VH$_{2}$ in I4/mmm, #139 by DFT (r2SCAN) -> magnetic moment 0.00 μB/formula unit
Mg$_{2}$NiN$_{2}$ in I4/mmm, #139 by DFT (PBE) -> total spin moment per formula unit 0.00 μB
Sr2Pd2Bi in Immm by DFT (r2SCAN) -> net magnetic moment per formula unit 0.00 μB
AgNbO$_{3}$ in C2/m, #12 by DFT (r2SCAN) -> magnetic moment 0.00 μB/formula unit